Task: estimate the DFT (PBEsol) result for GeSi3O8 in #160.
Answer: conventional cell volume (hexagonal axes) 647.9 Å³ and number of atoms in the cell 36

Task: estimate the r²SCAN+U+rVV10 result for TiGeO3 in R-3.
Answer: conventional cell volume (hexagonal axes, 30 atoms) 414.9 Å³

Q: What does DFT (PBE) give for Pb2SeS in P4/mmm?
A: The conventional cell volume (4 atoms) is 114.4 Å³.

Task: estimate the r2SCAN meta-GGA result for BaCa3Se4 in Cmmm.
Answer: conventional cell volume 462.1 Å³ and number of atoms in the cell 16

Task: estimate the DFT (PBE) result for Lu5Ni2In4 in Pbam.
Answer: conventional cell volume (Z = 2) 489.3 Å³

Q: What does HSE06 hybrid DFT give for La4N2O3 in #12?
A: The conventional cell volume (18 atoms) is 345.6 Å³.

Q: What does r2SCAN meta-GGA give for Cu2HgTiS4 in I-42m?
A: The conventional cell volume is 323.1 Å³ and the number of formula units Z is 2.

Q: What does HSE06 hybrid DFT give for NbAuAl in #194?
A: The conventional cell volume is 99.70 Å³ and the number of formula units Z is 2.